Q: What does r2SCAN+rVV10 give for C₆H₁₀FNO₄ in #2?
A: The Vzz(N) is -5.55 ×10²¹ V/m², the (Vxx − Vyy)/Vzz at the N site is 0.49, the absolute value of the nuclear quadrupole coupling constant of nitrogen is 2.74 MHz, the highest N NQR frequency is 2.40 MHz, the Vzz(F) is 29.0 ×10²¹ V/m² and the (Vxx − Vyy)/Vzz at the F site is 0.04.

Q: What does DFT (r2SCAN) give for Y₂ZnSe in #63?
A: The worst-axis ρ0λ is 25.9 ×10⁻¹⁶ Ω m².

Task: estimate the r2SCAN+rVV10 result for Ca₆ZrSe₈(210) surface in #225 (Se-terminated, with 2 Ca (out of Ca₂ZrSe₂), Se, Ca₂Se₂ (out of Ca₄Se₂) and Se beneath and, on the other side, Se-terminated, with 2 Ca (out of Ca₄Se₂), Se, ZrSe₂ (out of Ca₂ZrSe₂) and Se beneath).
Answer: surface energy averaged over both terminations 0.75 J/m2, occupied surface-state energy referenced to the valence band top 0.40 eV and mean surface stress (fxx + fyy)/2 (tension positive) 0.4 N/m

Q: What does r2SCAN+rVV10 give for Tl₂PuO₂Cl₄ in #12?
A: The volume magnetization μ0M is 0.11 T.

Q: What does hybrid DFT (HSE06) give for Cu2MgF8 in P21/c?
A: The theoretical smallest direct gap is 3.47 eV and the theoretical band gap in the presence of spin-orbit coupling is 3.40 eV.

Task: estimate the PBEsol+SOC result for HfSiSe in P4/nmm.
Answer: phonon energy at which the cumulative resistivity at 77 K reaches 50% of its total 16 meV

Q: What does DFT (r2SCAN) give for SrRh₃Cu₂ in #191?
A: The mean atomic volume is 16.7 Å^3/atom.

Task: estimate the hybrid DFT (HSE06) result for Y₃RhO₆ in #148.
Answer: theoretical smallest direct gap 3.87 eV and theoretical band gap in the presence of spin-orbit coupling 3.84 eV

Task: estimate the DFT (r2SCAN) result for Ti₅NbMn₄ in #123.
Answer: mean atomic volume 14.4 Å^3/atom

Q: What does DFT (r2SCAN) give for columbite-type cadmium metavanadate(010) surface?
A: The surface ionization potential is 8.30 eV.

Task: estimate the PBEsol+D3 result for indium(III) phosphide (+4.5% shear strain between [001] and [110]).
Answer: CBM effective mass 0.05 m₀
In experiments on unstrained InP (zincblende, F-43m), the electron mass is 0.077 m_e (300 K).

Task: estimate the DFT (r2SCAN) result for Ti₅Pd in #65 (+3% uniaxial strain along [100], other dimensions held) (remark: without LO-TO splitting).
Answer: highest optical phonon frequency at Γ 254 cm-1

Q: What does DFT (r2SCAN) give for ThRhAl in #189?
A: The 6d orbital population per Th atom (occupied states) is 2.8, the DOS-weighted average of E − EF over occupied Th 6d states is -2.59 eV, the 5f orbital population per Th atom (occupied states) is 0.6, the DOS-weighted average of E − EF over occupied Th 5f states is -1.89 eV, the 4d orbital population per Rh atom (occupied states) is 8.3 and the DOS-weighted average of E − EF over occupied Rh 4d states is -2.88 eV.

Q: What does Meep, on r2SCAN+rVV10 with the gap of HSE06 give for In₄GaN₅ in #136 (gap: HSE06)?
A: The mask ΔBF between two pitches is 10.2 nm and the dense L/S contrast of the mask is 100 %.

Q: What does DFT (r2SCAN) give for SrLuIO₆ in #163?
A: The hole effective mass in the ab plane is 4.1 m₀ and the effective hole mass along the crystallographic c axis is 8.8 m₀.

Task: estimate the DFT (r2SCAN) result for Co5RhS8 in F-43m.
Answer: Curie temperature 250 K, magnetic ordering temperature in the mean-field approximation 301 K, ΘCW 301 K and magnon band width 102 meV

Task: estimate the DFT (r2SCAN) result for Sc₁₂Ni₆Pd in #204.
Answer: magnetic moment on the scandium atom 0.10 μB and magnetic moment on the nickel atom 0.04 μB

Q: What does r2SCAN with HSE06 band edges give for S on O's site in Nd2Ti2O5S2 in I4/mmm (site 2a at 0 0 0, in the growth that favours it most) (remark: further charges may be stable)?
A: The formation energy (EF = Eg/2) is 1.35 eV.

Task: estimate the DFT (r2SCAN) result for the 193Ir Mössbauer spectrum of IrCu4Zn4 in I4/mmm.
Answer: Ir Mössbauer isomer shift with respect to iridium metal -0.53 mm/s

Q: What does DFT (r2SCAN) give for neutral selenium on the lead site (Se_Pb) (site 3 of 4) in Pb₇Se₆Te in #166 (42-atom cell)?
A: The total spin magnetic moment of the cell is 2 μB and the largest atomic spin magnetic moment is 0.592 μB.

Task: estimate the DFT (r2SCAN) result for MoFe₅Pt₆ in #71.
Answer: volume magnetization μ0M 1.09 T and spin polarization at EF -24 %

Task: estimate the hybrid DFT (HSE06) result for magnesium diselenite in #60.
Answer: ε∞ 3.32, refraction index 1.82, birefringence δ 0.027, optical reflectivity at photon energies below Eg 0.085 and αel 11.2 Å³ per formula unit

Q: What does DFT (r2SCAN) give for CaPdCd₂ in #62?
A: The incompressibility is 65 GPa.

Task: estimate the DFT (PBEsol) result for chalcopyrite zinc germanium diarsenide.
Answer: incompressibility 68 GPa

Q: What does DFT (r2SCAN) give for CaMg₂Zn₁₀ in #69?
A: The L* (CIELAB colour) is 90, the CIELAB a* is 0.00, the CIELAB b* (+ yellow, − blue) is 1 and the CIELAB chroma is 1.

Q: What does DFT (r2SCAN) give for Na₃CoMn₃S₈ in #166?
A: The 3d orbital population per Co atom (occupied states) is 7.6, the DOS-weighted average of E − EF over occupied Co 3d states is -1.97 eV, the 3d orbital population per Mn atom (occupied states) is 5.2, the DOS-weighted average of E − EF over occupied Mn 3d states is -3.67 eV, the 3p orbital population per S atom (occupied states) is 4.8 and the DOS-weighted average of E − EF over occupied S 3p states is -3.46 eV.

Q: What does DFT (r2SCAN) give for BaBe2Si2O7 in Pmn21?
A: The single-crystal elastic constant C44 is 65.1 GPa, the single-crystal elastic constant C55 is 71.0 GPa and the single-crystal elastic constant C66 is 66.6 GPa.

Q: What does r2SCAN+SOC give for AgCu₂MnS₄ in #121?
A: The orbital moment per S atom (M ∥ a) is -0.002 μB.

Task: estimate the SevenNet-0 (machine-learned potential) result for PdNi₂BiIn₆ in #6 (remark: without LO-TO splitting).
Answer: highest optical phonon frequency at Γ 196 cm-1

Task: estimate the r2SCAN+rVV10 and r2SCAN result for InAlAs₂ in #160.
Answer: effective e33 along the optimum direction 0.06 C/m2, longitudinal d_max 0.7 pC/N, maximum shear piezoelectric coefficient d 1.4 pC/N, magnitude of the hydrostatic piezoelectric coefficient dh 0.1 pC/N, longitudinal g_max 6.4 mV m/N and highest thickness coupling coefficient k_t² 0.0 %

Task: estimate the HSE06+SOC result for p-type conduction in anti-K2NiF4-type K₄OBr₂.
Answer: 300 K Seebeck coefficient when doped to 1e+18 carriers per cubic centimeter 713 μV/K, 300 K Seebeck coefficient when doped to 1e+19 carriers per cubic centimeter 514 μV/K, 300 K Seebeck coefficient when doped to 1e+20 carriers per cubic centimeter 317 μV/K and 300 K Seebeck coefficient when doped to 1e+21 carriers per cubic centimeter 129 μV/K

Q: What does DFT (r2SCAN) give for CuMnIrO6 in P-1?
A: The avg. spin mag. moment per Mn (own + induced) is 2.82 μB and the avg. spin mag. moment per Ir (own + induced) is 2.37 μB.